When Hf3Zr3CoSb2 (P-62m) is calculated with PET-OMat-S (machine-learned potential), the lowest optical-branch frequency at the BZ center (negative for an imaginary mode) is 82.51 cm⁻¹.
When Cu3In2Sn3 (R-3m) (constrained to the Ag3In2Sn3 lattice) is calculated with DFT (LDA), the calculated Eg is 0.00 eV.
We ran r2SCAN + spin-orbit coupling on LiBaSb (P6_3/mmc) (remark: The undoped crystal's own electrons and holes change the coefficient by 10 μV/K or more up to 10¹⁸ per cm³ at 900 K, and the second set's often at heavier doping and lower temperature too. Those values hang on the gap, and on giving electrons and holes the same relaxation time. r2SCAN usually makes a gap too narrow. HSE06 gives these bands a gap of 1.04 eV) and found that its intrinsic carrier density at 600 K is 9.3e+15 cm⁻³ and its intrinsic carrier density at 900 K is 3.4e+17 cm⁻³.
When gadolinium substituting for hafnium in amorphous HfSiO4 is calculated with hybrid DFT (HSE06) (remark: this method failed its lab check; a learned potential made the glass), the σ of ε(0/-1) − E_VBM over sites is 0.29 eV.
When B2SeS2 (I4_1md) is calculated with DFT (r2SCAN), the high-frequency edge of the phonon DOS is 828 cm⁻¹, the highest zone-center longitudinal optical phonon frequency is 828 cm⁻¹, the mean phonon frequency is 404 cm⁻¹, the Debye temperature from the first moment of the phonon density of states is 775 K, the maximum phonon gap is 33 cm⁻¹ and the zero-point vibrational energy is 75.1 meV per atom.
When GaN with a Pr0.7Zr0.3ON0.43 overlayer is calculated with r2SCAN with hybrid band edges (remark: a learned potential made the glass; 4f levels left out), the VBO (GaN − Pr0.7Zr0.3ON0.43) is -0.544 eV.
When Ta3MoZn8 (P3m1) is calculated with DFT (r2SCAN), the volume-normalised absorption cross-section of a small spherical particle in water over 400–700 nm is 14 μm²/μm³ and the volume-normalised absorption cross-section of a small spherical particle in water over 700–1350 nm is 3.8 μm²/μm³.
When cristobalite-like germanium diselenide (I-42d) (for T = 600 K) is calculated with r2SCAN+rVV10, the κph is 1.7 W/m-K, the isotopically pure κph is 1.7 W/m-K, the κph with boundary scattering for 100 nm grains is 1.4 W/m-K, the thermal diffusivity α (lattice only) is 1.1 mm²/s, the isochoric heat capacity per unit volume is 1.51 MJ/(m³ K) and the heat-capacity-weighted anharmonic linewidth (% of frequency) is 2.2.
When GdTa4O12 (Pm) is calculated with DFT (r2SCAN), the shear modulus of elasticity is 70.8 GPa, the Young's modulus is 176 GPa, the Poisson's coefficient ν is 0.24, the crystallographic density Dx is 7.69 g cm⁻³, the hydrostatic bulk modulus is 113 GPa and the elastic anisotropy (universal index) is 0.58.
We ran DFT (r2SCAN) on Zr2CrIn (P4/mmm) and found that its Curie temp. is 418 K, its mean-field transition temperature TMF is 565 K and its θCW is 565 K.
We ran hybrid DFT (HSE06) on indium substituting for cadmium in HgCd2Te2Se (Cmc2_1) and found that its (0/1+) CTL above the VBM is 1.01 eV and its donor ionization energy (0/1+) is 0.00 eV.
We ran DFT (PBEsol) on RbLiCuAs (P21/m) (+3% biaxial strain in the (001) plane, other dimensions held) and found that its electron effective mass is 0.30 m₀.
We ran DFT (r2SCAN) on La2IrAu3Ga4 (P-4m2) and found that its bandwidth of hyperbolic dispersion is 0.00 eV and its mean imaginary part of the interband dielectric function from 800 to 2500 nm is 43.
We ran DFT (r2SCAN) on epsilon-Fe5Al8 and found that its net magnetic moment μ is 0.00 μ_B/atom.
We ran r2SCAN+U on an Y7GaCr8Te8O48(1 0 -1) slab (P-1) (remark: may be polar) and found that its E_surf is 1.26 J/m2.
When a Ni2Ga2Ge2O9(0001) slab (P-3c1) is calculated with r2SCAN+U, the E_surf is 0.94 J/m2.
We ran DFT (r2SCAN) on Sc3RuGa2 (P4/mmm) and found that its Fermi-level density of states is 0.40 per eV per atom.
We ran DFT (r2SCAN) on La8PtGa2 (C2/m) and found that its 4s orbital population per Ga atom (occupied states) is 1.2, its DOS-weighted average of E − EF over occupied Ga 4s states is -5.88 eV, its 4p orbital population per Ga atom (occupied states) is 2.1 and its DOS-weighted average of E − EF over occupied Ga 4p states is -1.40 eV.
We ran DFT (r2SCAN) on Y4Pt3Zn (Pmm2) and found that its Bader partial charge averaged over Y sites is 1.69 e, its Bader partial charge averaged over Pt sites is -1.91 e and its Bader partial charge averaged over Zn sites is -1.03 e.
We ran DFT (r2SCAN) on Cs2NaSc3F12 (R-3m) and found that its electron effective mass in the ab plane is 3.5 m₀.
When LaSiO3F (P-62c) is calculated with DFT (r2SCAN), the pressure coefficient of the band gap dE_g/dP is 69.5 meV/GPa, the calculated ∂Eg/∂(ln V) is -7.90 eV, the calculated volume deformation potential of the minimum direct band gap is -7.82 eV and the hydrostatic bulk modulus is 114 GPa.
We ran r2SCAN+rVV10 on amorphous Al/B-doped SiO2 (12 cation % Al and 7 cation % B) (remark: a learned potential made the glass; the cells have voids) and found that its harmonic specific heat at 100 K is 0.267 J g⁻¹ K⁻¹, its harmonic specific heat at 150 K is 0.419 J g⁻¹ K⁻¹, its harmonic specific heat at 200 K is 0.547 J g⁻¹ K⁻¹, its harmonic specific heat at 250 K is 0.656 J g⁻¹ K⁻¹, its harmonic specific heat at 300 K is 0.747 J g⁻¹ K⁻¹ and its harmonic specific heat at 400 K is 0.888 J g⁻¹ K⁻¹.
We ran PET-OMat-S (machine-learned potential) on YSc2AlN4 (R-3m) ((10-10) biaxial strain, ε = -1.6%) and found that its volume per atom is 11.3 A^3/atom.
When a nitrogen vacancy in BaSi6N8 (Imm2) (Wyckoff position 4c at (0.22, 0, 0.54)) is calculated with DD-RSH-CAM, the (2−/1−) CTL above the VBM is 4.87 eV, the (2−/1−) CTL below the CBM is 0.53 eV, the (3−/2−) CTL above the VBM is 5.20 eV and the (3−/2−) CTL below the CBM is 0.19 eV.